According to r²SCAN, intrinsic part, bands filled at 300 K, Ta8MoGa2Sn (space group #66) has a spin Hall conductivity (r2SCAN) of -895 ħ/e S/cm and a r²SCAN intrinsic SHC for a spin current polarized along its flow direction of 489 ħ/e S/cm.